Within DFT (r2SCAN), CaZr4(PO4)6 in R-3 is found to have a static dielectric constant κ of 9.
Within DFT (r2SCAN), PdRh2Y4 in I-42d, #122 is found to have an E_f of -0.8 eV/atom.
β-BH4Na in P42/nmc, #137 was studied in rev-vdW-DF2, where its unit-cell parameter a equals 4.302 Å and its lattice parameter c equals 5.818 Å. In the lab, BH4Na (P42/nmc) shows a = 4.354, c = 5.907 Å (tetragonal, 78 K, body-centred cell, X-ray diffraction).
C3Cr2Ta2 in C2/m, #12 was studied in DFT (r2SCAN) (remark: metallic, and in good metals electrons carry most of the heat), where its K/G equals 1.42, its vl equals 6.32 km s⁻¹, its transverse sound velocity equals 3.81 km s⁻¹, its Debye velocity equals 4.21 km s⁻¹, its characteristic Debye temperature Θ equals 563 K and its minimum phonon thermal conductivity equals 1.6 W/mK.
LiMoO6P in P21/c, #14 was studied in DFT (r2SCAN), where its rms displacement of Li along the a axis at 298 K equals 0.208 Å, its root-mean-square displacement of lithium atoms along b at 298 K equals 0.162 Å, its Li c-axis RMS displacement at 298 K equals 0.131 Å, its rms displacement of Mo along the a axis at 298 K equals 0.068 Å, its root-mean-square displacement of molybdenum atoms along b at 298 K equals 0.081 Å and its Mo c-axis RMS displacement at 298 K equals 0.077 Å.
Ba2CaGa2O6 in I4/mmm was studied in DFT (r2SCAN), where its energy separation ΔE to the next valence band equals 0.18 eV.
Within DFT (r2SCAN), Al2CoIr2PdTi2 in P-4m2, #115 is found to have a n(Ti 3d) per atom summed over filled states of 2.8, a centroid of the occupied Ti 3d PDOS (EF = 0) of -2.93 eV, a n(Co 3d) per atom summed over filled states of 7.8, a centroid of the occupied Co 3d PDOS (EF = 0) of -2.54 eV, a n(Ir 5d) per atom summed over filled states of 8.1 and a centroid of the occupied Ir 5d PDOS (EF = 0) of -3.64 eV.
Within DFT (r2SCAN), nitrogen at the oxygen position adjacent to the hydrogen interstitial in rutile GeO2 is found to have a donor level (+/0) above Ev of -0.46 eV.